Calculated properties

Na5CoO2Te (P4/mmm, no. 123) by r2SCAN => cell volume (9 atoms) 183.7 Å³